DFT results

* triclinic AuTm₃O₆ in P1̄: hybrid DFT (HSE06) (remark: 4f levels left out) calculated band gap 3.6 eV
* AgCuO2 in P63/mmc: DFT (r2SCAN) in-plane (ab) electron effective mass 0.66 m_0, effective electron mass in the c direction 1.8 m_0
* hexagonal PdYAs (112̄0) surface in P6₃mc, 8.6-Å-thick slab: hybrid DFT (HSE06) calculated band gap 0.6 eV
* cubic Hg₃PtCs (210) surface in Pm3̄m: DFT (r2SCAN) surface energy σ 0.5 J/m^2
* tetragonal AuPd₃Fe₂ in P4/mmm: DFT-PBEsol bulk modulus 190 GPa
* SrMn(SeO4)2 in R-3: r2SCAN+U in-plane (ab) electron effective mass 0.47 m_0, effective electron mass in the c direction 0.56 m_0
* tetragonal MnSc₂Mg in P4/mmm: LDA+SOC mean density of states in a window of roughly ±0.2 eV centred on E_F 1.042 states/eV per atom, maximum spin magnetic moment on a single atom 0.888 μB, highest atom-resolved orbital moment m_L in absolute value 0.011 μB
* tetragonal Zn₃Ni₁₂W in P4/mmm: DFT (r2SCAN) shear modulus μ 93.3 GPa, Young's modulus 244 GPa, lateral contraction ratio ν 0.31, volumetric mass density 10.1 g/cm^3, K 209 GPa, A_U 1.2
* tetragonal AlTi₄Ge₇ in I4̄m2: DFT (r2SCAN) absorptive part ε_2 of the interband dielectric function averaged from 800 to 2500 nm 35
* monoclinic Dy₂O₃, point defect Cl_{O}, lattice site 2a (0 0 0), growth environment most favourable for its incorporation: r2SCAN with HSE06 band edges formation energy (E_F = E_g/2) -0.57 eV
* tetragonal Ga₆ZrMg in P4/mmm, neutral point defect V_{Mg}, cell size N_atoms = 32: DFT-PBEsol mean density of states in a window of roughly ±0.4 eV centred on E_F 0.376 states/eV per atom
* tetragonal SnVZr in P4/nmm: DFT (r2SCAN) 5p-projected electron count per Sn site in the occupied bands 3.2, centroid of the occupied Sn 5p PDOS (E_F = 0) -2.79 eV
* tetragonal RhPt₂O₆ in P4₂/mnm: DFT (r2SCAN) maximum atomic magnetic moment μ_max 0.26 μB, volume magnetization μ_0M 0.00 T, magnitude of the spin polarisation P at the Fermi energy 0.00 %, magnetic energy difference ΔE = E_other − E_FM (lowest-energy other order) -5 meV per magnetic atom
* triclinic NbHg₇Tl₁₆Te₁₆ in P1: r2SCAN+rVV10 net spin moment 0.0 μB/atom
* hexagonal Zn₂Mg₃Ba in P6/mmm: DFT (r2SCAN) volume per atom 25 Å³ per atom
* monoclinic CdRb₂P₂O₇ in P2₁/c: DFT (r2SCAN) principal component of the electric field gradient at the cadmium site 5.02 ×10²¹ V/m², quadrupole asymmetry parameter for cadmium 0.18